Calculated properties

Crystal & Symmetry & System & Functional & Remark & Result \\
\hline
ThSe$_2$ & Pnma & - & r2SCAN+rVV10 & - & ω$_{max}$ 231 cm⁻¹; highest LO phonon frequency at Γ 231 cm⁻¹; centroid of the phonon DOS 125 cm⁻¹; Debye characteristic temperature from the first moment of the phonon spectrum 240 K; width of the largest phonon bandgap 0 cm⁻¹; zero-point energy 23.3 meV/atom \\
La4CuGe8 & Pmm2 & - & DFT-r2SCAN & - & worst-axis ρ$_{0λ}$ 303 ×10⁻¹⁶ Ω m² \\
PbTbCuSe3 & Pnma & - & DFT-HSE06 & 4f levels left out & calculated bandgap energy 2.11 eV \\
InSb$_3$Al$_4$N$_8$ & R3m & - & mTASK & - & electronic DOS in a window of about ±0.4 eV centered on the Fermi energy 0.216 states/eV per atom \\
Na$_3$Pa$_2$NpSe$_6$ & C2/m & - & r2SCAN+rVV10 & - & magnetic polarization J 0.30 T; spin polarization at E$_F$ 99 % \\
Sc$_6$Au$_5$Ga & Cmmm & - & DFT-r2SCAN & - & enthalpy of formation -0.83 eV/atom \\
Ag$_2$Sn & C2/m & - & DFT-r2SCAN & - & worst-axis ρ$_{0λ}$ 14.2 ×10⁻¹⁶ Ω m² \\
SiGe & Imm2 & -0.8% biaxial strain in the (001) plane & PET-OMat-S (machine-learned potential) & - & lowest zone-centre optic mode frequency (negative when imaginary) 96.40 cm⁻¹ \\
MnAlSi & I4mm & - & PET-OMat-S (machine-learned potential) & - & C$_{44}$ 182.7 GPa; VRH Poisson's ratio 0.206; longitudinal wave speed c$_L$ in a polycrystal 8.393 km s⁻¹; transverse wave speed c$_T$ in a polycrystalline solid 5.106 km s⁻¹; θ$_D$ from the mean sound velocity 730.1 K \\
In$_2$P$_2$O$_7$ & P2$_1$/c & - & DFT-r2SCAN & - & distance between the nearest phosphorus and oxygen atoms 1.49 Å; distance between the nearest indium and oxygen atoms 2.11 Å \\
Zr$_2$TiIr$_9$ & P4/mmm & - & DFT-r2SCAN & - & B$_0$ 299 GPa \\
FrNbSe$_3$ & P6$_3$mc & - & r2SCAN+rVV10 & - & energy above the ground-state hull 0.0 meV/atom; mass density 5.89 g/cm3; SOC-corrected formation energy -1.135 eV/atom \\
AgCo$_2$GaTe$_4$ & I$\bar{4}$2m & - & N12 & not the ground state; doubtful & electronic DOS in a window of about ±0.2 eV centered on the Fermi energy 0.856 states/eV per atom \\
ZrTiPt$_2$Cu$_2$In$_2$ & P$\bar{4}$m2 & - & SG4 & - & volume 16.2 Å^3/atom \\
Sc$_{0.8}$Al$_{0.2}$O$_{1.5}$/4H-SiC insulator-semiconductor interface & - & - & dielectric-dependent PBE0 & a learned potential made the glass & calculated insulator bandgap E$_g$ 6.04 eV \\
Zr$_2$Mo$_2$CrC$_5$ & R3m & uniaxial strain ε = +2% along [0001] & DFT-r2SCAN & - & net spin moment 0.21 Bohr magnetons per atom \\
CaPtGeO$_6$ & P$\bar{3}$1c & - & DFT-r2SCAN & - & √⟨u_c²⟩ of O at 298 K 0.089 Å; root mean square atomic displacement (O, ⊥ c, 298 K) 0.080 Å \\
chalcopyrite LiInSe$_2$ & - & - & r2SCAN+rVV10 & - & specific isochoric heat capacity c$_v$ at T = 298 K 0.328 J g⁻¹ K⁻¹ \\
Ca$_3$SbBO$_3$ & P6$_3$/mmc & - & r2SCAN shifted to the HSE06 gap & - & threshold energy for direct absorption of 1 per micrometer 3.22 eV; calculated absorption onset relative to the band gap 0.33 eV; threshold energy for direct absorption of 10 per micrometer 3.31 eV; direct optical absorption coefficient α at λ = 589 nm 0.00 per μm; limiting efficiency of a 0.5-micrometre-thick solar cell based on the direct absorption spectrum 2.4 % \\
Sr$_3$Ni$_4$Ir$_2$ & C2/m & - & DFT-r2SCAN & - & Ni 3d orbital occupancy per atom 8.9; band center ε_3d − E$_F$ of occupied Ni states -1.84 eV; Ir 5d orbital occupancy per atom 8.3; band center ε_5d − E$_F$ of occupied Ir states -2.71 eV \\
PbSn$_2$S$_2$Se & Cmc2$_1$ & - & DFT (LDA) & - & lowest zone-centre optic mode frequency (negative when imaginary) 38.99 cm⁻¹ \\
CaCu$_2$GeS$_4$ & I$\bar{4}$2m & - & DFT-r2SCAN & - & calculated direct gap E$_g$^dir 1.68 eV \\
Mg7Zn8Os(CO3)16 & R-3 & - & DFT-HSE06 & - & calculated bandgap energy 2.77 eV \\
Ta$_5$Mo$_4$Mn & P4/mmm & - & DFT-r2SCAN & - & worst-axis ρ$_{0λ}$ 11.9 ×10⁻¹⁶ Ω m² \\
spinel Ni$_3$O$_4$ & - & - & r2SCAN+U & - & spin polarization at E$_F$ -100 % \\
Nb$_{14}$FePt & P4/mmm & - & DFT-r2SCAN & - & unscreened plasma frequency 5.73 eV; Fermi-surface rms average of v$_F$ 5.51 ×10⁵ m/s; ρ·λ 8.81 ×10⁻¹⁶ Ω m²; ħω_p,min 5.69 eV; maximum Drude plasma frequency 5.75 eV; ρλ product along the best axis 8.69 ×10⁻¹⁶ Ω m² \\
Ca$_2$PdPt$_3$Ge$_4$ & P$\bar{4}$m2 & - & DFT-r2SCAN & - & density of states at the Fermi level with spin-orbit coupling 0.42 per eV per atom \\
Ga2(SO4)(TeO3)(OH)2 & P21/m & - & r2SCAN+rVV10 & - & relative change in cell parameter a (%) for a relative volume change of 1% 0.17; percent change in lattice parameter b per 1% change in volume 0.18; linear strain along c (%) per 1% increase in volume 0.61 \\
Ag$_2$HgSnTeS$_3$ & Cm & n-type conduction & HSE06 + SOC & - & maximum S²σ/τ at 900 K for abs(S) ≥ 100 μV/K 6.7 ×10¹⁰ W/(m K² s) \\
Sc$_2$Pd$_3$In$_2$ & R$\bar{3}$m & - & DFT-r2SCAN & - & average Bader volume of Sc 11.2 Å³; average Bader volume of Pd 22.5 Å³; average Bader volume of In 22.1 Å³ \\
Ga$_3$Al$_2$BP$_6$ & P3m1 & with the lattice vectors of Ga$_3$Al$_2$BAs$_6$ & DFT-PBEsol & - & lowest zone-centre optic mode frequency (negative when imaginary) 55.72 cm⁻¹ \\
Mo2DyCsO8(100) slab & P2/c, No. 13 & terminated by half a plane of Cs over O & DFT-r2SCAN & 4f levels left out & tensile surface stress τ averaged over in-plane directions -0.2 N/m \\